Task: estimate the r2SCAN shifted to the HSE06 gap result for TlAgF<sub>2</sub> (space group Amm2, #38).
Answer: refractive index at 589 nm for light polarized along a 2.98, refractive index n<sub>b</sub> at 589 nm 2.10 and real part of the refractive index for E ∥ c at 589 nm 2.36

Task: estimate the r2SCAN+rVV10 shifted to the HSE06 gap result for titanium nitride fluoride (space group Pmmn, #59).
Answer: refractive index at 589 nm for light polarized along a 2.61, refractive index n<sub>b</sub> at 589 nm 3.60 and real part of the refractive index for E ∥ c at 589 nm 2.23